Calculated properties

RuP3O9 in P-1, at 600 K; r2SCAN; frequency at which the normalised accumulated lattice thermal conductivity reaches 50%: 57 cm⁻¹; frequency at which the normalised accumulated lattice thermal conductivity reaches 90%: 287 cm⁻¹
Sr2BaAs4 in Fdd2, T = 300 K; r2SCAN+rVV10; frequency at which the normalised accumulated lattice thermal conductivity reaches 50%: 32 cm⁻¹; frequency at which the normalised accumulated lattice thermal conductivity reaches 90%: 79 cm⁻¹